Calculated properties

Calculations on CoCuAl4 [#166] with revTPSS yield a DOS near EF (about ±0.2 eV) of 0.472 states/eV per atom.
Calculations on CdScSe2 [#123] with DFT-r2SCAN yield a DOS near EF (about ±0.2 eV) of 0.502 states/eV per atom, an avg. Fermi velocity vF of 5.382 10⁵ m/s, a direction-averaged Drude plasma frequency of 4.410 eV, an ab-plane unscreened plasma frequency of 4.737 eV, an intraband plasma frequency ωp (E ∥ c) of 3.668 eV and a bulk resistivity × MFP, directional mean of 15.46 10⁻¹⁶ Ω m².
With DFT-r2SCAN, we obtain for CoNi3Pd4 [R3m] a DOS near EF (about ±0.2 eV) of 0.832 states/eV per atom, an electron spin polarization in an energy window around EF of -64.44 % and a largest atomic spin magnetic moment of 2.163 μB.
With DFT-PBEsol, we obtain for a (100)-cut slab of Pd8SbTe2 (about 7 Å thick (on the ordered crystal's own axes), with S for the outermost Te) a DOS near EF (about ±0.2 eV) of 0.522 states/eV per atom.
Calculations on the (101) surface of Nb2Si [I4/mcm] (7.8 Å film) with HSE12s yield a DOS near EF (about ±0.2 eV) of 0.632 states/eV per atom.
Calculations on Pd3Se4 [C2/m] (-1% uniaxial strain along [100]) with WC yield a DOS near EF (about ±0.2 eV) of 0.466 states/eV per atom.
With HISS+SOC, we obtain for WRuAl [P3112] a DOS near EF (about ±0.2 eV) of 0.396 states/eV per atom.
Calculations on the (100) facet of MgMnPd6 [#107] (9.7 Å film) with AM05 yield a DOS near EF (about ±0.2 eV) of 0.910 states/eV per atom, an electron spin polarization in an energy window around EF of 7.20 % and a largest atomic spin magnetic moment of 4.090 μB.
Calculations on Hg2PbS3 [#164] with SCAN yield a DOS near EF (about ±0.2 eV) of 0.130 states/eV per atom.
Calculations on HfTi2N [#65] with DFT-HSE06 yield a DOS near EF (about ±0.2 eV) of 0.272 states/eV per atom and an avg. Fermi velocity vF of 5.567 10⁵ m/s.
Calculations on Li3Ge [#225] with PBEsol+SOC yield a DOS near EF (about ±0.2 eV) of 0.334 states/eV per atom.
With DFT-PBEsol, we obtain for Pd2HfGe2 [#139] (on the lattice of Co2HfGe2) a DOS near EF (about ±0.2 eV) of 0.474 states/eV per atom.